Calculated properties

[DD-PBE0] wurtzite-stannite copper zinc silicon selenide: calculated largest gap near EF = 1.410 eV, calculated electronic gap between occupied and empty levels = 1.410 eV; vs observed: band gap = 2.2 eV (orthorhombic, wurtzite-derived)
[PBEsol] ditantalum silicide (Ta2Si) in No. 140: electronic DOS in a window of about ±0.2 eV centered on the Fermi energy = 0.558 states/eV per atom
[HSE06] YPdScSe3 in No. 63: calculated E_gap = 0.84 eV
[r2SCAN] double perovskite NaCa2IO6, calculated at 300 K: 50% thermal conductivity accumulation frequency = 62 cm⁻¹, 90% thermal conductivity accumulation frequency = 196 cm⁻¹
[PBEsol] LiTaGa2(101) in No. 123: WF = 3.96 eV
[r2SCAN+rVV10] C5H8N4O6 in No. 2: average Bader charge of C = 0.93 e, average Bader charge of H = 0.49 e, average Bader charge of O = -0.91 e, average Bader charge of N = -0.76 e
[MACE-MPA-0 (machine-learned potential)] MnV2B4 in No. 71: isotropic shear modulus μ (Hill approximation) = 177.1 GPa, Hill-averaged Young's modulus = 433.8 GPa, VRH Poisson's ratio = 0.225, polycrystalline P-wave velocity = 9.405 km/s, shear sound speed (polycrystalline) = 5.605 km/s, Debye temperature from elastic constants = 908.0 K
[r2SCAN+rVV10 with HSE06 band edges] InAsSe3 in Cmc21, Sn on In's site, in the growth that favours it most (remark: further charges may be stable): formation energy (EF = Eg/2) = 0.24 eV
[r2SCAN] amorphous iron-tantalum-phosphorus (78 at.% Fe, 10 at.% Ta and 12 at.% P) (remark: a learned potential made the glass): specific mass = 8.69 g/cm^3
[r2SCAN+rVV10 shifted to the HSE06 gap] Na2BeTe2 in No. 72: photon energy at which the direct absorption coefficient reaches 1 μm⁻¹ = 3.29 eV, calculated blueshift of the absorption onset from the bandgap = 0.30 eV, photon energy at which the direct absorption coefficient reaches 10 μm⁻¹ = 3.78 eV, direct absorption coefficient at 589 nm = 0.00 per μm, ideal solar cell efficiency for a 0.5 μm thick absorber with direct absorption only = 2.1 %
[r2SCAN+U] Al3CrO6 in No. 7: bulk modulus = 250 GPa
[r2SCAN] ordered Ge0.75Sn0.25 in No. 187 (remark: metallic, and in good metals electrons carry most of the heat; the lattice part leaves out scattering by electrons, so may be too high): softest optical mode frequency at q = 0 (negative if unstable) = 38.97 cm⁻¹, Tr(κL)/3 at room temperature = 22.39 W/(m·K), lattice thermal conductivity perpendicular to the c axis at room temperature = 25.23 W/(m·K), Tr(κL)/3 at room temperature with zero isotopic mass variance = 24.58 W/(m·K)
[r2SCAN] Lu2MoO5 in I4/m: magnetic moment per atom = 0.00 μB/atom
[r2SCAN + SOC] Y2O2(CN2) in P63/mmc, electrons: maximum PF/τ at room temperature with a Seebeck coefficient of at least 100 μV/K in magnitude = 4.1 ×10¹⁰ W/(m K² s), maximum PF/τ at 600 K with a Seebeck coefficient of at least 100 μV/K in magnitude = 19 ×10¹⁰ W/(m K² s)
[r2SCAN+rVV10] CsP7 in No. 57: a-axis electron effective mass = 1.5 m₀, electron mass parallel to the c-axis = 2.4 m₀, electron mass parallel to the b-axis = 2.8 m₀
[PET-OMat-S (machine-learned potential)] Sc3Zr3Ru3Cu2Pt in No. 44: bulk modulus = 137 GPa
[DD-RSH-CAM] Li2MgBr4 in No. 65, Br self-interstitial (remark: further charges may be stable): (+/0) charge transition level above the VBM = 3.06 eV, (+/0) charge transition level below the CBM = 4.41 eV, (0/-) charge transition level above the VBM = 3.78 eV, (0/-) charge transition level below the CBM = 3.69 eV
[r2SCAN] Nb5Co4Ge in No. 13: volumetric mass density = 8.93 g/cm^3, formation energy with respect to competing phases = 52 meV per atom, cohesive energy Ec = 5.69 eV atom⁻¹, density of states at the Fermi energy = 0.78 per eV per atom
[r2SCAN] La2MgPd5 in I4mm: imaginary part of the interband dielectric function at 3 eV = 12, imaginary part of the interband dielectric function at 5 eV = 9.6
[r2SCAN+U] double perovskite Sr2FeSbO6 in No. 14: per-axis rms displacement of Sr atoms from equilibrium at 0 K = 0.041 Å, per-axis rms displacement of Fe atoms from equilibrium at 0 K = 0.038 Å, per-axis rms displacement of Sb atoms from equilibrium at 0 K = 0.027 Å, per-axis rms displacement of O atoms from equilibrium at 0 K = 0.059 Å
[r2SCAN+rVV10 with HSE06 band edges] tetragonal Si3Ge(112) [diamond structure (110)] on tetragonal AlInP2(100) [zincblende (110)], fit 2 (remark: not checked against measurements): valence band offset (Si3Ge relative to AlInP2) = 0.80 eV, conduction band offset (Si3Ge relative to AlInP2) = -0.56 eV
[r2SCAN, without spin-orbit coupling, over all directions] TlBiZr2Se6 in No. 148: effective mass of electrons = 2.30 m₀
[PET-OMAD-S (machine-learned potential)] cubic perovskite potassium niobate, [001] axis strained by +3%, remaining dimensions unchanged: strain energy = 12.64 meV per atom, axial stress under uniaxial loading (tensile positive) = 10.15 GPa
[r2SCAN+rVV10] melt-quenched amorphous Ta-doped ZrO2 (10 cation % Ta) (remark: a learned potential made the glass; this method failed its lab check; its conductivities tend to be low): thermal conductivity (Allen-Feldman, 300 K) = 0.999 W/(m·K), coefficient of thermal diffusivity at room temperature = 0.400 mm²/s